In the lab, Cs2 F6 K1 Mn1 (I4/mmm) shows a Curie-Weiss temperature of -5 K (powder, magnetic susceptibility). Calculations on Cs2 F6 K1 Mn1 (I4/mmm) with r2SCAN+U yield a Curie Weiss temperature of -0.21 K.
With r2SCAN meta-GGA, we obtain for Nb3 Sc2 Si3 (Amm2) a unscreened plasma energy of free electrons of 2.03 eV, a least unscreened plasma energy over polarisations of 1.48 eV, a lowest plasmon of 18.15 eV, a sunlight absorbed by an opaque piece of 45 %, a daylight through a 10 nm film of 22 % and a width of hyperbolic range of 0.00 eV.
With r2SCAN+rVV10, we obtain for C13H15Cl2NO2 (P-1) an electron effective mass of 3.90 electron masses.
With r2SCAN+rVV10, we obtain for Cs4Au2BiAs (Amm2) a volume of 38.9 Å³ per atom.
With r2SCAN meta-GGA, we obtain for As1 La1 Ni2 Sb1 (P4/nmm) a unscreened plasma energy of free electrons of 3.61 eV, a least unscreened plasma energy over polarisations of 2.44 eV, a lowest plasmon of 15.63 eV, a sunlight absorbed by an opaque piece of 47 %, a daylight through a 10 nm film of 29 % and a width of hyperbolic range of 0.00 eV.
Calculations on PtSb(10-10) deposited on cubic La2O3(110) with r2SCAN+rVV10 yield a shortest distance across of 2.01 Å and an interface dipole of 2.58 eV.
With r2SCAN+U shifted to the HSE06 gap, we obtain for Mo2 Na1 O13 P3 (P2_1/c) an onset of direct absorption at 1 per μm of 3.24 eV, a calculated onset above band gap of 0.33 eV, an onset of direct absorption at 10 per μm of 4.88 eV, a direct absorption at 589 nm of 0.00 per μm and an efficiency of an ideal solar cell 0.5 μm thick by direct absorption of 1.7 %.
With r2SCAN meta-GGA, we obtain for CaPd3Ge (P4mm) an interband ε2 (3 eV) of 10 and an interband ε2 (5 eV) of 4.3.